First-principles data

[r²SCAN+rVV10] orthorhombic cadmium ruthenium chloride Cd2RuCl6 [Pnnm]: unit cell volume (18 atoms) = 399.6 Å³
[DFT-PBE] tetragonal lithium zinc germanide Li2Zn2Ge [I4_1/amd]: unit cell volume (20 atoms) = 334.0 Å³, volume per atom = 16.70 Å³
[PET-OMat-S (machine-learned potential)] rhombohedral cobalt rhodium fluoride CoRhF6 [R-3]: unit cell volume (hexagonal axes, Z = 3) = 311.3 Å³
[DFT-PBEsol] BaSrH3Br [C2/m]: unit cell volume = 456.0 Å³, number of atoms in the cell = 24
[BLYP] beta-gallia [C2/m]: unit cell volume = 225.6 Å³, number of atoms in the cell = 20
[HISS] hexagonal zirconium copper germanide ZrCuGe [P6_3/mmc]: unit cell volume = 96.90 Å³, number of atoms in the cell = 6, volume per atom = 16.15 Å³
[DFT (r2SCAN)] takedaite (tricalcium diborate): unit cell volume (hexagonal axes) = 758.3 Å³, number of formula units Z = 6
[MACE-MPA-0 (machine-learned potential)] orthorhombic Na2SiP2 [Ibam]: unit cell volume = 441.1 Å³, number of formula units Z = 4